r2SCAN with HSE06 band edges run on scheelite scandium vanadate, Mg-on-Sc substitution (Mg_Sc), at the defect's most favorable μ limit finished: formation energy in the +1 charge state with the Fermi level at the valence band maximum = 1.22 eV, formation energy in the -1 charge state with the Fermi level at the valence band maximum = 3.01 eV
r²SCAN run on In5ZnSr6 in Cmmm, No. 65 finished: shear modulus G = 19.1 GPa, modulus of elasticity = 47.4 GPa, Poisson's ratio = 0.24, mass density = 4.91 g/cc, bulk modulus of elasticity = 30.4 GPa, Ranganathan–Ostoja-Starzewski anisotropy index = 1.9